Computed values

Mg7Zn4SnO12 (P3m1, #156) by a learned potential, harmonic, on a structure that the potential relaxed and DFT didn't → ratio of the lowest phonon gap's upper edge to its lower (1 if there is no gap) by a learned potential 1, zero-point energy by a learned potential 59.4 meV per atom, vibrational entropy at 298 K by a learned potential 466 J/(mol K)